Computed values

1. C$_{15}$H$_{12}$N$_2$O$_2$ (Cc, No. 9): r2SCAN+rVV10 mean Bader charge (C) 0.24 e, mean Bader charge (H) 0.11 e, mean Bader charge (O) -1.16 e, mean Bader charge (N) -1.28 e
2. SrCrHO$_2$ (P4/mmm, No. 123): r2SCAN mean Bader charge (Sr) 1.58 e, mean Bader charge (Cr) 1.67 e, mean Bader charge (O) -1.35 e, mean Bader charge (H) -0.54 e
3. CaMnCoC$_2$ (I-4m2, No. 119): r2SCAN mean Bader charge (Ca) 1.43 e, mean Bader charge (Mn) 0.90 e, mean Bader charge (Co) 0.36 e, mean Bader charge (C) -1.34 e
4. C$_8$H$_7$NO$_4$S (P-1, No. 2): r2SCAN+rVV10 mean Bader charge (C) 0.20 e, mean Bader charge (H) 0.19 e, mean Bader charge (O) -0.88 e, mean Bader charge (N) 0.31 e, mean Bader charge (S) 0.23 e
5. CsCdMnCl$_6$ (C2, No. 5): r2SCAN+U+rVV10 mean Bader charge (Cs) 0.90 e, mean Bader charge (Cd) 1.22 e, mean Bader charge (Mn) 1.62 e, mean Bader charge (Cl) -0.62 e
6. MgZr$_2$Co$_2$ (Immm, No. 71): r2SCAN mean Bader charge (Mg) 1.48 e, mean Bader charge (Zr) 1.17 e, mean Bader charge (Co) -1.90 e
7. Zr$_3$Pd$_4$Ge$_2$Si$_2$ (Immm, No. 71): r2SCAN mean Bader charge (Zr) 1.62 e, mean Bader charge (Pd) -0.84 e, mean Bader charge (Ge) -0.93 e, mean Bader charge (Si) 0.18 e
8. C$_5$H$_{13}$NO$_7$ (P2$_1$, No. 4): r2SCAN+rVV10 mean Bader charge (C) 0.95 e, mean Bader charge (H) 0.39 e, mean Bader charge (O) -1.25 e, mean Bader charge (N) -1.15 e
9. AgTe$_2$Se (I4/mmm, No. 139): r2SCAN+rVV10 mean Bader charge (Ag) 0.24 e, mean Bader charge (Te) 0.10 e, mean Bader charge (Se) -0.43 e
10. Ba$_2$CaPt$_2$ (Immm, No. 71): r2SCAN mean Bader charge (Ba) 1.09 e, mean Bader charge (Ca) 1.24 e, mean Bader charge (Pt) -1.71 e
11. Sc3CuSn3 (C2/m): r2SCAN mean Bader charge (Sc) 1.46 e, mean Bader charge (Cu) -0.69 e, mean Bader charge (Sn) -1.23 e
12. NiAuF (Cmc2$_1$, No. 36): r2SCAN mean Bader charge (Ni) 0.97 e, mean Bader charge (Au) -0.23 e, mean Bader charge (F) -0.74 e
13. In4Te3Se (Pmn21): r2SCAN+rVV10 mean Bader charge (In) 0.71 e, mean Bader charge (Te) -0.66 e, mean Bader charge (Se) -0.89 e
14. Fe$_3$Pt$_{12}$Al (P4/mmm, No. 123): r2SCAN mean Bader charge (Fe) 1.05 e, mean Bader charge (Pt) -0.44 e, mean Bader charge (Al) 2.18 e
15. Nb2Pd9Al (P4/mmm): r2SCAN mean Bader charge (Nb) 1.49 e, mean Bader charge (Pd) -0.51 e, mean Bader charge (Al) 1.57 e
16. NbCoAs2 (Pnma): r2SCAN mean Bader charge (Nb) 1.23 e, mean Bader charge (Co) 0.08 e, mean Bader charge (As) -0.66 e
17. AgCuSnF$_6$ (P-31c, No. 163): r2SCAN mean Bader charge (Ag) 0.83 e, mean Bader charge (Cu) 0.89 e, mean Bader charge (Sn) 2.79 e, mean Bader charge (F) -0.75 e
18. Li$_3$MnV$_4$O$_{12}$ (P1, No. 1): r2SCAN+U mean Bader charge (Li) 0.91 e, mean Bader charge (Mn) 1.65 e, mean Bader charge (V) 2.26 e, mean Bader charge (O) -1.12 e
19. Mn$_4$FeO$_8$ (C2/m, No. 12): r2SCAN+U mean Bader charge (Mn) 1.84 e, mean Bader charge (Fe) 1.87 e, mean Bader charge (O) -1.16 e
20. Ta$_3$Cr$_2$Ru (P4/mmm, No. 123): r2SCAN mean Bader charge (Ta) 0.61 e, mean Bader charge (Cr) -0.28 e, mean Bader charge (Ru) -1.28 e
21. CrAlSi (Fdd2, No. 43): r2SCAN mean Bader charge (Cr) -0.24 e, mean Bader charge (Al) 1.69 e, mean Bader charge (Si) -1.46 e
22. La2IrPd3Al4 (P-4m2): r2SCAN mean Bader charge (La) 1.57 e, mean Bader charge (Ir) -2.43 e, mean Bader charge (Pd) -2.24 e, mean Bader charge (Al) 1.50 e
23. Ag$_{13}$Zn$_3$ (Amm2, No. 38): r2SCAN mean Bader charge (Ag) -0.07 e, mean Bader charge (Zn) 0.30 e
24. CoFeN$_2$ (R3m, No. 160): r2SCAN mean Bader charge (Co) 1.15 e, mean Bader charge (Fe) 1.36 e, mean Bader charge (N) -1.25 e
25. SrC$_8$ (Fddd, No. 70): r2SCAN mean Bader charge (Sr) 1.43 e, mean Bader charge (C) -0.18 e
26. Ca2NiIr3Sb4 (P-4m2): r2SCAN mean Bader charge (Ca) 1.46 e, mean Bader charge (Ni) -0.16 e, mean Bader charge (Ir) -1.26 e, mean Bader charge (Sb) 0.26 e
27. Fe$_2$IrCu (Cmmm, No. 65): r2SCAN mean Bader charge (Fe) 0.57 e, mean Bader charge (Ir) -1.02 e, mean Bader charge (Cu) -0.11 e
28. Mg2Pd4Al3 (C2/m): r2SCAN mean Bader charge (Mg) 1.61 e, mean Bader charge (Pd) -1.90 e, mean Bader charge (Al) 1.47 e
29. Mn$_2$O(PO$_4$)$_2$ (Pnma, No. 62): r2SCAN+U mean Bader charge (Mn) 2.09 e, mean Bader charge (P) 3.88 e, mean Bader charge (O) -1.33 e
30. Co$_4$ZnAl$_5$ (P4/mmm, No. 123): r2SCAN mean Bader charge (Co) -2.12 e, mean Bader charge (Zn) -0.84 e, mean Bader charge (Al) 1.86 e
31. YMg$_3$Zn$_4$ (P4/mmm, No. 123): r2SCAN mean Bader charge (Y) 1.43 e, mean Bader charge (Mg) 1.51 e, mean Bader charge (Zn) -1.49 e
32. NaEuP$_2$O$_7$ (P2$_1$/c, No. 14): r2SCAN mean Bader charge (Na) 0.90 e, mean Bader charge (Eu) 2.25 e, mean Bader charge (P) 3.87 e, mean Bader charge (O) -1.56 e